Calculated properties

trigonal Ir1 O6 Sc2 [P321, #150] (double counting: following, bands: r2scan, kelvin: 600) was studied in r²SCAN+DMFT at 600 K, paramagnetic, where its DMFT gap in the paramagnetic phase equals 0.0 eV, its long-time μ_loc (DMFT) equals 1.96 Bohr magnetons and its instantaneous local moment from dynamical mean-field theory equals 2.354 Bohr magnetons.
monoclinic Br1 Cl2 Gd1 [C2/m, #12] was studied in r²SCAN+rVV10, where its Néel temperature TN equals 3.1 K, its magnetic ordering temperature in the mean-field approximation equals 7.6 K, its paramagnetic Curie–Weiss temperature equals -7.8 K, its bandwidth of the spin-wave dispersion equals 0.56 meV, its maximum spin-wave velocity equals 0.25 km s⁻¹ and its min. magnon speed equals 0.03 km s⁻¹.
CoCu2In2 [P3m1] (at 8 GPa) was studied in r²SCAN (remark: doubtful), where its magnetic moment per atom equals 0.28 μB per atom.
Sc6AsSe3 [P21/m] was studied in r²SCAN, where its resistivity × MFP, worst axis equals 56.9 ×10⁻¹⁶ Ω m².
Within r²SCAN, rhombohedral Hf2 Mg1 Sc2 [R-3m, #166] is found to have a mean Bader atomic volume of scandium of 17.8 Å^3, a mean Bader atomic volume of magnesium of 27.6 Å^3 and a mean Bader atomic volume of hafnium of 27.0 Å^3.
Pb2MnV2O8(OH) [P21/m] was studied in r²SCAN+U, where its EFG Vzz (Mn) equals -3.22 ×10²¹ V/m², its quadrupole asymmetry parameter for manganese equals 0.44, its abs(CQ) for Mn equals 25.7 MHz, its maximum manganese nuclear quadrupole resonance (NQR) frequency equals 7.44 MHz, its EFG Vzz (H) equals 2.86 ×10²¹ V/m² and its quadrupole asymmetry parameter for hydrogen equals 0.04.
γ-MoC (under biaxial strain of +2% in the (10-10) plane) was studied in LDA (remark: without LO-TO splitting), where its highest-frequency Γ mode without LO–TO splitting equals 596 cm^-1.
Within r²SCAN, cubic Al1 Ca1 Cu1 La1 [F-43m, #216] is found to have an ωp of 4.16 eV, an rms electron group velocity at EF of 4.73 ×10⁵ m/s and a product of resistivity and mean free path of 14.5 ×10⁻¹⁶ Ω m².
Within r²SCAN, orthorhombic Ba4 Na2 O11 Tc2 [Amm2, #38] is found to have a mean Bader charge on sodium atoms of 0.87 e, a mean Bader charge on barium atoms of 1.60 e, a mean Bader charge on technetium atoms of 2.46 e and a mean Bader charge on oxygen atoms of -1.19 e.
Within r²SCAN+U, NaHf2VF11 [C2/m] is found to have a ratio of bulk to shear moduli (K/G) of 2.46, a longitudinal wave speed cL of 4.73 km s⁻¹, a sound velocity vT (shear mode) of 2.43 km s⁻¹, an average sound speed v_avg of 2.72 km s⁻¹, a θ_Debye of 333 K and a κ_min of 0.90 W/mK.
Within r²SCAN, tetragonal Ga2 Hf1 Ta2 [P4/mbm, #127] is found to have an ωp of 4.34 eV, an rms electron group velocity at EF of 4.93 ×10⁵ m/s, a product of resistivity and mean free path of 13.4 ×10⁻¹⁶ Ω m², a smallest principal plasma frequency of 3.28 eV, a maximum plasma frequency of 5.91 eV and a resistivity–mean free path product along the best axis of 7.36 ×10⁻¹⁶ Ω m².
Within r²SCAN+rVV10, a (10-10)-oriented surface of hexagonal Bi1 In2 [P6_3/mmc, #194] (top layer 2 In, then InBi) is found to have a WF of 3.92 eV.
Within r²SCAN, hexagonal Ga12 La2 Pt7 [P-6, #174] is found to have a heat of formation of -0.81 eV per atom.
Hole transport in rock-salt AgBr was studied in HSE06 + spin-orbit coupling, where its (S²σ/τ)_max at room temperature equals 55 ×10¹⁰ W/(m K² s), its (S²σ/τ)_max at T = 600 K equals 140 ×10¹⁰ W/(m K² s) and its (S²σ/τ)_max at T = 900 K equals 200 ×10¹⁰ W/(m K² s).
monoclinic Br4 Na1 Rb1 Zn1 [P2_1/m, #11] was studied in r²SCAN+rVV10 shifted to the HSE06 gap, where its n (E ∥ b, λ = 589 nm) equals 1.76, its refractive index along the a axis at 589 nm equals 1.77 and its refractive index along c* at a wavelength of 589 nm equals 1.77.
A neutral Ag self-interstitial in monoclinic Ag1 Ca5 [C2/m, #12] (in the silver-rich limit, using a cell of 36 atoms) was studied in PBEsol, where its defect formation enthalpy ΔHf equals -0.32 eV.
Within HSE06 + spin-orbit coupling, hole transport in rhombohedral Al2 Ba1 O7 Sb2 [R32, #155] is found to have a Seebeck coefficient S at T = 600 K and doping concentration 1e+18 cm⁻³ of 694 μV K⁻¹, a Seebeck coefficient S at T = 600 K and doping concentration 1e+19 cm⁻³ of 496 μV K⁻¹, a Seebeck coefficient S at T = 600 K and doping concentration 1e+20 cm⁻³ of 301 μV K⁻¹ and a Seebeck coefficient S at T = 600 K and doping concentration 1e+21 cm⁻³ of 130 μV K⁻¹.
tetragonal Mo5 V1 W2 [I4/mmm, #139] was studied in r²SCAN, where its DOS at EF with SOC equals 0.47 per eV per atom.
Within r²SCAN, cubic Be13 La1 [Fm-3c, #226] is found to have an unscreened Drude ħω_p of 4.00 eV, a lowest plasmon energy of 15.81 eV, a solar absorptance at zero transmittance of 46 %, a visible light transmission (VLT) through a 10 nm film of 29 % and a mean imaginary part of the interband dielectric function from 800 to 2500 nm of 20.
tetragonal B2 Nb5 Zn1 [I4/mcm, #140] was studied in r²SCAN, where its mean Bader charge on niobium atoms equals 0.80 e, its mean Bader charge on zinc atoms equals -1.21 e and its mean Bader charge on boron atoms equals -1.39 e.
NaSrSbCl6 [P312] was studied in BLYP, where its lowest optical phonon frequency at Γ (imaginary shown as negative) equals 10.59 cm^-1.
Within rVV10, monoclinic C2H9N11O8 [C2/c, #15] (at 1.5 GPa) is found to have a lowest optical phonon frequency at Γ (imaginary shown as negative) of 32.39 cm^-1.
rhombohedral Br2 Sr2 Te1 [R-3m, #166] (uniaxial [0001] strain of +0.75%) was studied in DD-RSH-CAM, where its theoretical E_gap equals 4.81 eV.
A (001)-oriented surface of monoclinic O3 Rb1 [P2_1/c, #14] (top layer O, then O and Rb) was studied in r²SCAN, where its isotropic part of the surface stress tensor (positive for tension) equals 0.2 N/m.
Within r²SCAN+rVV10, P6222 NbGe2(10-10) on F-43m InP(110) (remark: this method failed a lab check: work of separation) is found to have an interfacial work of separation of 1.55 J m-2.
Within HSE06 + spin-orbit coupling, hexagonal ordered BaAgAs0.5P0.5 [P-6m2, #187] is found to have a thermoelectric power of the undoped crystal at 600 K with density-of-states scattering of 606 μV K⁻¹ and a thermoelectric power of the undoped crystal at 900 K with density-of-states scattering of 413 μV K⁻¹.
trigonal Ag1 F6 Pt1 Rb1 [P312, #149] was studied in PBEsol, where its volume equals 19.2 Å^3/atom.
EuCuO2 [R-3m] was studied in r²SCAN, where its average phonon frequency equals 274 cm^-1, its Debye temp. (from avg. phonon frequency) equals 525 K, its largest gap in the vibrational density of states (VDOS) equals 186 cm^-1, its zero-point energy equals 50.9 meV atom⁻¹ and its constant-volume specific heat capacity at 298 K equals 0.337 J g⁻¹ K⁻¹.
Within r²SCAN, tetragonal Mg1 Mn2 Pt9 [P4/mmm, #123] is found to have a volume of 15.0 Å^3/atom.
triclinic C9H6FNO3S [P-1, #2] was studied in r²SCAN+rVV10, where its E_above_hull equals 385 meV atom⁻¹, its atomization energy per atom equals 5.04 eV per atom and its density equals 1.75 g/cm^3.
tetragonal Cr2 Lu1 Si2 [I4/mmm, #139] was studied in r²SCAN, where its heat of formation equals -0.52 eV per atom.
Within r²SCANh, rhombohedral K1 O2 Tb1 [R-3m, #166] is found to have a volume of 16.2 Å^3/atom.